Q: What does DFT (PBEsol) give for the (100) surface of Ag-Al compound Ag7Al (space group No. 139) (d_slab = 8.1 Å)?
A: The DOS within ~0.2 eV of EF is 0.321 states/eV per atom.

Task: estimate the HSE06 hybrid DFT result for LaNi4Ga (space group Cmmm).
Answer: DOS within ~0.2 eV of EF 0.246 states/eV per atom, GH 57.38 GPa, Hill-averaged Young's modulus 150.4 GPa, polycrystalline Poisson's ratio ν (Hill average) 0.311, polycrystalline P-wave velocity 4.987 km/s and transverse acoustic velocity vT in polycrystalline form 2.612 km/s